Nb2Ge (space group P-3m1); PET-OMat-S (machine-learned potential); unit cell volume: 55.45 Å³; number of formula units Z: 1